Nb5W2 (No. 166) by DFT-PBEsol => unit cell volume (hexagonal axes, Z = 3) 354.8 Å³
Na2Li2TaNb3Te8 (No. 8) by DFT-PBEsol => cell volume (32 atoms) 746.6 Å³
rhombohedral yttrium oxide fluoride (No. 166) by r2SCANh => cell volume V (hexagonal axes) 234.7 Å³, number of formula units Z 6
Mg3CoF8 (No. 65) by DFT-PBEsol => unit-cell volume (Z = 2) 264.8 Å³, volume per atom 11.03 Å³
SrZnSb (P63/mmc) by BEEF-vdW => unit cell volume (6 atoms) 174.7 Å³
strontium gallium sulfide (No. 82) by vdW-DF3-opt2 => unit-cell volume 333.2 Å³, number of atoms in the cell 14
ThCuAsO (No. 129) by DFT (r2SCAN) => unit cell volume (8 atoms) 132.8 Å³
Mg2(SO4)S (No. 14) by r2SCAN+rVV10 => unit cell volume (64 atoms) 876.2 Å³
elpasolite Cs2NaScF6 (Fm-3m) by r2SCAN+rVV10 => unit cell volume 669.6 Å³, number of atoms in the cell 40
Mg4PdAl (No. 97) by hybrid DFT (HSE06) => volume of the unit cell 236.7 Å³, number of formula units Z 2
MgCo8Ru3 (P-3m1) by DFT-PBEsol => conventional cell volume 140.2 Å³, number of atoms in the cell 12
Ru4GeSi3 (No. 146) by PET-OMat-S (machine-learned potential) => unit cell volume (hexagonal axes, 24 atoms) 326.6 Å³
hcp indium metal by DFT (r2SCAN) => unit cell volume 53.07 Å³, number of atoms in the cell 2, volume per atom 26.54 Å³
ZnCdTe2 (P-4m2) by bond-order (force field) => conventional cell volume 122.5 Å³, number of formula units Z 1
WMoTe4 (No. 31) by DFT (r2SCAN) => volume of the unit cell 332.3 Å³, number of formula units Z 2
Bi3GaBr3 (No. 221) by DFT (r2SCAN) => unit-cell volume (7 atoms) 227.0 Å³, volume per atom 32.42 Å³
Mo3PtB4 (No. 47) by PET-OMat-S (machine-learned potential) => cell volume 83.64 Å³, number of formula units Z 1
PdNiIn3 (No. 156) by DFT-PBEsol => conventional cell volume (5 atoms) 92.60 Å³
CsKCd2P2 (P-3m1) by DFT-PBEsol => unit cell volume 176.2 Å³, number of formula units Z 1
Cs2Cu2Cl2IBr (No. 38) by AM05 => volume of the unit cell 512.9 Å³, number of formula units Z 2
SrMgAl4 (No. 191) by hybrid DFT (HSE06) => cell volume (6 atoms) 134.3 Å³
Fe3AlO4(OH)4 (No. 6) by r2SCAN+U => unit cell volume 134.1 Å³, number of atoms in the cell 16
MgCoAu2B (No. 123) by DFT-PBEsol => unit cell volume 71.31 Å³, number of atoms in the cell 5, volume per atom 14.26 Å³
VFe5Co4 (No. 123) by PET-OMat-S (machine-learned potential) => conventional cell volume (Z = 1) 115.9 Å³
Hf2NiPt5 (No. 38) by DFT (r2SCAN) => unit cell volume 249.0 Å³, number of atoms in the cell 16
CaMg3Te4 (No. 166) by r2SCAN+rVV10 => cell volume V (hexagonal axes) 658.8 Å³, number of formula units Z 3
Na2Ti2Sb2O (No. 139) by r2SCAN0 => volume of the conventional unit cell (Z = 2) 289.1 Å³
LaPtGe2 (No. 63) by DFT (r2SCAN) => cell volume V 339.0 Å³, number of formula units Z 4, volume per atom 21.19 Å³
YMn2PN (No. 63) by DFT (r2SCAN) => unit cell volume 268.1 Å³, number of formula units Z 4
niobium monophosphide (No. 187) by DFT (r2SCAN) => volume of the unit cell (Z = 1) 32.04 Å³
NdCuO3 (R-3c) by r2SCAN+U => cell volume (hexagonal axes) 336.3 Å³, number of atoms in the cell 30, volume per atom 11.21 Å³
Cu2MgIn2S5 (C2221) by DFT (r2SCAN) => cell volume (Z = 4) 860.0 Å³